monoclinic Cs₆Cu₂F₉ (Cm); GGA-PBE; cell volume V: 884.3 Å³; number of atoms in the cell: 34
In6P3AsSb2 (P3m1); PET-OMat-S (machine-learned potential); unit cell volume: 362.5 Å³; number of formula units Z: 1